{"formula": "palladium gold silicide (PdAuSi)", "sg": "F-43m", "xc": "r²SCAN", "plasma frequency ωp [eV]": 8.56, "r.m.s. Fermi speed [×10⁵ m/s]": 10.4, "product of electrical resistivity ρ and carrier mean free path λ [×10⁻¹⁶ Ω m²]": 7.08}
{"formula": "barium tantalum oxide (Ba8Ta7O24)", "sg": "P3m1", "xc": "r²SCAN", "plasma frequency ωp [eV]": 1.12, "r.m.s. Fermi speed [×10⁵ m/s]": 2.49, "product of electrical resistivity ρ and carrier mean free path λ [×10⁻¹⁶ Ω m²]": 109, "minimum plasma frequency [eV]": 0.04, "ħω_p (max) [eV]": 1.37, "ρλ product along the best axis [×10⁻¹⁶ Ω m²]": 72.6}
{"formula": "intermetallic YZr2Ag", "sg": "P4mm", "xc": "r²SCAN", "plasma frequency ωp [eV]": 3.18, "r.m.s. Fermi speed [×10⁵ m/s]": 3.56, "product of electrical resistivity ρ and carrier mean free path λ [×10⁻¹⁶ Ω m²]": 18.7, "minimum plasma frequency [eV]": 2.67, "ħω_p (max) [eV]": 3.41, "ρλ product along the best axis [×10⁻¹⁶ Ω m²]": 15.7}
{"formula": "intermetallic LaAg2Zn", "sg": "Cmcm", "xc": "r²SCAN", "plasma frequency ωp [eV]": 4.37, "r.m.s. Fermi speed [×10⁵ m/s]": 4.97, "product of electrical resistivity ρ and carrier mean free path λ [×10⁻¹⁶ Ω m²]": 13.7, "minimum plasma frequency [eV]": 4.31, "ħω_p (max) [eV]": 4.40, "ρλ product along the best axis [×10⁻¹⁶ Ω m²]": 13.2}